Calculated properties

We ran r2SCAN on LaTi2Ir2 (space group #139) and found that its principal component of the electric field gradient at the lanthanum site is 5.80 ×10²¹ V/m², its η_Q(La) is 0.00, its La quadrupolar coupling magnitude is 28.9 MHz, its highest NQR transition frequency for La is 6.19 MHz, its principal component of the electric field gradient at the titanium site is 3.89 ×10²¹ V/m² and its η_Q(Ti) is 0.00.